Simulation summary

## D022 Pd₃V (I4/mmm), +3% shear strain between [100] and [001]
GAM results
density of states N(E) averaged over approximately EF ± 0.2 eV: 1.133 states/eV per atom
mean Fermi velocity ⟨vF⟩: 2.486 10⁵ m/s
DOS spin polarization near EF: 44.38 %
largest on-site spin moment: 1.898 Bohr magnetons

## V5Ru (Cmmm), +0.75% biaxial strain in the (100) plane
SG4 results
density of states N(E) averaged over approximately EF ± 0.2 eV: 0.996 states/eV per atom
strain energy Es: 1.250 meV per atom
average in-plane stress (σxx + σyy)/2 (tensile > 0): 2.047 GPa

## Au3P2 (P-4m2)
DFT-PBEsol results
density of states N(E) averaged over approximately EF ± 0.2 eV: 0.418 states/eV per atom
direction-averaged Drude plasma frequency: 6.872 eV
intraband plasma frequency ωp (E ∥ ab): 7.579 eV
bare c-axis plasma frequency ωp,c: 5.176 eV
ρ × λ (directional average): 9.473 10⁻¹⁶ Ω m²
ρ0λ within the basal plane: 7.887 10⁻¹⁶ Ω m²

## CGaTi₂ MAX phase (P6₃/mmc), +3% biaxial strain in the (11-20) plane, other dimensions held
DFT-r2SCAN results
density of states N(E) averaged over approximately EF ± 0.2 eV: 0.327 states/eV per atom
strain energy Es: 25.95 meV per atom
average in-plane stress (σxx + σyy)/2 (tensile > 0): 9.663 GPa

## rhombohedral CdCu₂Sc₄Zn (R3̄m), -0.75% biaxial strain in the (0001) plane
DFT-r2SCAN results
density of states N(E) averaged over approximately EF ± 0.2 eV: 0.711 states/eV per atom
strain energy Es: 1.176 meV per atom
average in-plane stress (σxx + σyy)/2 (tensile > 0): -1.399 GPa

## tetragonal Al₃Fe₂ (I4/mmm), (001) face, 14.2 Å film
DFT (LDA) results
density of states N(E) averaged over approximately EF ± 0.2 eV: 0.808 states/eV per atom
largest on-site spin moment: 0.000 Bohr magnetons

## tantalum(IV) sulfide, sheet
DFT (LDA) results
density of states N(E) averaged over approximately EF ± 0.2 eV: 0.803 states/eV per atom

## tetragonal AlBaMg (I4/mmm), -1% uniaxial strain along [110]
r2SCAN+SOC results
density of states N(E) averaged over approximately EF ± 0.2 eV: 0.628 states/eV per atom
strain energy Es: 0.440 meV per atom
uniaxial normal stress (compression negative): -0.478 GPa

## tetragonal CuMg₂Ru (P4/mmm), +3% biaxial strain in the (110) plane, other dimensions held
SCAN results
density of states N(E) averaged over approximately EF ± 0.2 eV: 0.473 states/eV per atom
mean Fermi velocity ⟨vF⟩: 4.439 10⁵ m/s

## trigonal As₂Cu₂Nb (P3̄m1)
DFT (LDA) results
density of states N(E) averaged over approximately EF ± 0.2 eV: 0.631 states/eV per atom

## PdNiSn4 (P4/mmm), +0.75% uniaxial strain along [001]
DFT-PBEsol results
density of states N(E) averaged over approximately EF ± 0.2 eV: 0.409 states/eV per atom
strain energy Es: 0.302 meV per atom
uniaxial normal stress (compression negative): 0.744 GPa

## trigonal C₄MoSi₂Ta (P3m1), at 6 GPa
HSE12s results
density of states N(E) averaged over approximately EF ± 0.2 eV: 0.301 states/eV per atom

## monoclinic Ge₃Ir₂ (C2/c)
optB88-vdW results
density of states N(E) averaged over approximately EF ± 0.2 eV: 0.258 states/eV per atom

## Cr2RhN (R3m)
SCAN+rVV10 results
density of states N(E) averaged over approximately EF ± 0.2 eV: 0.869 states/eV per atom
mean Fermi velocity ⟨vF⟩: 2.729 10⁵ m/s

## Cu3AsSe3S (R3m), at 4 GPa
HSE12s results
density of states N(E) averaged over approximately EF ± 0.2 eV: 0.098 states/eV per atom

## Ti4GaSiN2 (P-6m2)
DFT (LDA) results
density of states N(E) averaged over approximately EF ± 0.2 eV: 0.483 states/eV per atom

## rhombohedral AgCu (R3̄m)
DFT (LDA) results
density of states N(E) averaged over approximately EF ± 0.2 eV: 0.290 states/eV per atom
mean Fermi velocity ⟨vF⟩: 12.11 10⁵ m/s

## trigonal Se₅Sn₂TeZr (P3m1)
DFT (LDA) results
density of states N(E) averaged over approximately EF ± 0.2 eV: 0.173 states/eV per atom

## Li2CuSn (F-43m)
DFT-PBEsol results
density of states N(E) averaged over approximately EF ± 0.2 eV: 0.255 states/eV per atom
mean Fermi velocity ⟨vF⟩: 10.05 10⁵ m/s
Hill-averaged shear modulus GH: 36.73 GPa
E_VRH: 91.21 GPa
elastic stiffness coefficient c11: 82.71 GPa
elastic stiffness coefficient c12: 46.84 GPa

## tetragonal Al₃NiPt₂ (P4/mmm)
DFT-HSE06 results
density of states N(E) averaged over approximately EF ± 0.2 eV: 0.255 states/eV per atom

## L12 MnNi₃ (Pm3̄m)
DFT (LDA) results
density of states N(E) averaged over approximately EF ± 0.2 eV: 1.229 states/eV per atom
mean Fermi velocity ⟨vF⟩: 2.092 10⁵ m/s
DOS spin polarization near EF: 11.34 %
largest on-site spin moment: 2.956 Bohr magnetons
observed: ordered moment = 3.18 μB (for Mn, ordered alloy, average Mn moment)

## rhombohedral Cu₂Pt₃ (R3̄m)
HISS results
density of states N(E) averaged over approximately EF ± 0.2 eV: 0.413 states/eV per atom

## cubic Ir₃W (Pm3̄m)
DFT-HSE06 results
density of states N(E) averaged over approximately EF ± 0.2 eV: 0.525 states/eV per atom
mean Fermi velocity ⟨vF⟩: 5.512 10⁵ m/s

## tetragonal InSnZn (P4/nmm), on the lattice of ZnInGa
DFT-r2SCAN results
density of states N(E) averaged over approximately EF ± 0.2 eV: 0.377 states/eV per atom